crystal & space group & method & remark & result & observed \\
\hline
CaV2O4 & Fddd, no. 70 & r2SCAN+U & - & vibrational entropy S_vib at T = 50 K 4.9 J/(mol K); vibrational entropy S_vib at T = 100 K 21.7 J/(mol K); vibrational entropy S_vib at T = 200 K 70.7 J/(mol K); vibrational entropy S_vib at T = 298 K 118.3 J/(mol K); vibrational entropy S_vib at T = 600 K 223.3 J/(mol K); vibrational entropy S_vib at T = 1000 K 308.0 J/(mol K) & - \\
a-Si23.6La10.2Al6.9O32.7N26.7 & - & r2SCAN+rVV10 & a learned potential made the glass & vibrational entropy at 300 K 1.85 k_B per atom; vibrational zero-point energy 92.3 meV atom⁻¹ & - \\
Mo2Rh6Pt & C2/m, no. 12 & r2SCAN & - & ΔE_hull 58 meV atom⁻¹; E_coh 5.71 eV/atom; electronic density of states at the Fermi level N(EF) 0.89 per eV per atom; bare electronic specific heat coefficient γ 18.90 mJ/(mol K²); calculated density 13.05 g cm⁻³; E_form (SOC) -0.197 eV/atom & - \\
MgVGe & P4/nmm, no. 129 & r2SCAN & - & ΔE_hull 62 meV atom⁻¹; E_coh 3.74 eV/atom; electronic density of states at the Fermi level N(EF) 0.10 per eV per atom; bare electronic specific heat coefficient γ 0.72 mJ/(mol K²); calculated density 4.82 g cm⁻³ & - \\
Ta2Co8NiGa & P3m1, no. 156 & PBEsol+DMFT & - & electronic specific heat coefficient 75.47 mJ/(mol K²) & - \\
Bi8S9 & R-3m & r2SCAN+rVV10 & - & ΔE_hull 39 meV atom⁻¹; E_coh 3.19 eV/atom; electronic density of states at the Fermi level N(EF) 0.07 per eV per atom; bare electronic specific heat coefficient γ 2.7 mJ/(mol K²); calculated density 7.03 g cm⁻³; E_form (SOC) -0.263 eV/atom & - \\
antifluorite Mg2Ge & - & r2SCAN & - & coefficient of linear expansion at 300 K averaged over the three principal axes 14.30 ppm/K; Gruneisen gamma at 300 K 1.359; Cp (300 K) 70.20 J/(mol K); entropy at 298.15 K 86.16 J/(mol K) & linear thermal expansion coefficient = 15 10⁻⁶/K (300 K), Grüneisen parameter = 1.38 (high-temperature value, thermal expansion), heat capacity = 16.62 cal/(mol K) (298 K), standard entropy = 20.67 cal/(mol K) (298 K) \\
Y6Rh2S & P21/c, no. 14 & r2SCAN & - & ΔE_hull 60 meV atom⁻¹; E_coh 5.19 eV/atom; electronic density of states at the Fermi level N(EF) 0.91 per eV per atom; bare electronic specific heat coefficient γ 19.35 mJ/(mol K²); calculated density 5.48 g cm⁻³ & - \\